| formula | symmetry | functional | remark | result |
|---|---|---|---|---|
| PbCdUO6 | Cmmm | DFT (r2SCAN) | - | net moment 0.00 μB/formula unit |
| RuCo8 | I4/mmm | DFT (r2SCAN) | another spin order may be lower | total spin moment per formula unit 16.47 μB |
| Mn3Co4Pb | I4/mmm | DFT (r2SCAN) | another spin order may be lower | magnetic moment 13.48 μB per formula unit |
| CoFeO2(OH)2 | Pmc21 | r2SCAN+U+rVV10 | - | magnetic moment 0.00 μB/formula unit |
| Co2Si | Fm-3m | hybrid DFT (HSE06) | doubtful; other calculations of this phase find no net moment | total magnetic moment 1.19 μB/formula unit |
| alpha-AgSbS2 | C2/c | r2SCAN+rVV10 | - | total spin moment 0.00 μB per formula unit |
| La5Co19 | R-3m | DFT (r2SCAN) | - | total magnetic moment per formula unit 26.88 μB |
| Ag2HgSiSe2S2 | P1 | r2SCANh | - | total spin moment per formula unit 0.00 μB |
| BaFeAsF | P4/nmm | DFT (r2SCAN) | - | total magnetic moment 0.00 μB per formula unit |
| CaMoO4 | C2/m | hybrid DFT (HSE06) | - | magnetic moment per formula unit 0.00 μB |
| Ag2CrBr6 | R-3 | DFT (r2SCAN) | doubtful: the smearing may have much effect on the result; another spin order may be lower | magnetic moment per formula unit 1.92 μB |
| Co4Ni5 | I4/mmm | DFT (r2SCAN) | - | net moment per formula unit 10.70 μB |
| La4Pt3Ge2Te2 | Imm2 | DFT (PBE) | - | net moment 0.00 μB/formula unit |
| SrNiTiS3 | P21/m | DFT (r2SCAN) | - | net magnetic moment 0.00 μB/formula unit |
| V4Ga2N | I41/amd | DFT (r2SCAN) | - | net moment m per formula unit 2.41 Bohr magnetons |
| MgTi3Cu4 | R-3m | DFT (r2SCAN) | another spin order may be lower | magnetic moment per formula unit 2.50 μB |
| RuAlN2 | P-4m2 | DFT (r2SCAN) | another spin order may be lower | net magnetic moment 0.63 μB per formula unit |
| TiNbRu2 | Fm-3m | DFT (PBEsol) | - | net moment 0.00 μB/formula unit |
| ZrNi3B2 | P-62m | DFT (PBE) | - | total magnetic moment per formula unit 0.00 μB |
| ThPd5 | P6/mmm | DFT (r2SCAN) | - | net moment 0.00 μB/formula unit |
| cubic AlP | - | r2SCAN+rVV10 | - | magnetic moment 0.00 μB/formula unit |
| KCu3Se2 | C2/m | DFT (r2SCAN) | - | net moment m per formula unit 0.00 Bohr magnetons |
| RuO2 | P42/mnm | DFT-LDA | - | total spin moment 0.00 μB/formula unit |
| Ba2SnBi2 | Immm | r2SCAN+rVV10 | - | magnetic moment 0.00 μB/formula unit |